## WYN₃ (Cmcm, No. 63)
r2SCAN results
E_coh (SOC): 6.39 eV atom⁻¹